Computed values

When titanium dioxide-II in Pbcn is calculated with r2SCAN+rVV10, the unit cell volume is 121.8 Å³ and the number of formula units Z is 4.
When dolomite-type barium titanium borate is calculated with r²SCAN, the unit cell volume (hexagonal axes) is 360.9 Å³ and the number of atoms in the cell is 30.